First-principles data

[r²SCAN] MgSiAsP [Cc]: Frohlich constant for electrons = 0.262, Eb (electron polaron) = 13 meV, electron polaron effective mass = 0.37 m₀, valence-band Fröhlich constant = 0.278, E_bind of the hole polaron = 14 meV, polaronic hole mass = 0.38 m₀
[r²SCAN] monoclinic Sr3MoN4 [C2/c, #15]: Frohlich constant for electrons = 2.53, Eb (electron polaron) = 117 meV, electron polaron effective mass = 1.9 m₀, valence-band Fröhlich constant = 8.42, mean longitudinal optical phonon energy = 45 meV
[r²SCAN+rVV10 and r²SCAN] tetragonal Ag2GaAlTe4 [I-4, #82]: Frohlich constant for electrons = 0.173, Eb (electron polaron) = 4.4 meV, electron polaron effective mass = 0.12 m₀, valence-band Fröhlich constant = 0.291, E_bind of the hole polaron = 7.5 meV
[r²SCAN] Lu2O2(O2) [C2/m]: Frohlich constant for electrons = 4.75, Eb (electron polaron) = 327 meV, electron polaron effective mass = 15 m₀, valence-band Fröhlich constant = 3.53, E_bind of the hole polaron = 238 meV, polaronic hole mass = 5.2 m₀
[r²SCAN] monoclinic CaHf(PO4)2 [C2/m, #12]: Frohlich constant for electrons = 6.24, valence-band Fröhlich constant = 12.9, mean longitudinal optical phonon energy = 48 meV
[r²SCAN+rVV10 and r²SCAN] rhombohedral Zn3In2Se6 [R3, #146]: Frohlich constant for electrons = 0.451, Eb (electron polaron) = 11 meV, electron polaron effective mass = 0.15 m₀, valence-band Fröhlich constant = 1.05, E_bind of the hole polaron = 27 meV, mean longitudinal optical phonon energy = 25 meV
[r²SCAN] Mg2ZrSnO6 [R3]: Frohlich constant for electrons = 1.79, Eb (electron polaron) = 147 meV, electron polaron effective mass = 0.72 m₀, mean longitudinal optical phonon energy = 80 meV
[r²SCAN+rVV10 and r²SCAN] Cs2SeCl6 [Fm-3m]: Frohlich constant for electrons = 2.67, Eb (electron polaron) = 67 meV, electron polaron effective mass = 1.0 m₀, mean longitudinal optical phonon energy = 24 meV
[r²SCAN] CaSiO3 [P21/m]: Frohlich constant for electrons = 2.50, Eb (electron polaron) = 168 meV, electron polaron effective mass = 0.82 m₀, valence-band Fröhlich constant = 8.74, mean longitudinal optical phonon energy = 65 meV
[r²SCAN] CdSb-type zinc monoarsenide: Frohlich constant for electrons = 0.197, Eb (electron polaron) = 4.1 meV, electron polaron effective mass = 0.19 m₀, valence-band Fröhlich constant = 0.252, E_bind of the hole polaron = 5.2 meV, polaronic hole mass = 0.29 m₀
[r²SCAN] orthorhombic La2OS2 [Pnma, #62]: Frohlich constant for electrons = 2.13, Eb (electron polaron) = 89 meV, electron polaron effective mass = 1.1 m₀, valence-band Fröhlich constant = 2.64, E_bind of the hole polaron = 112 meV, polaronic hole mass = 2.1 m₀
[r²SCAN] Sr3Al2WO9 [P-3m1]: Frohlich constant for electrons = 3.06, Eb (electron polaron) = 245 meV, valence-band Fröhlich constant = 3.26, E_bind of the hole polaron = 262 meV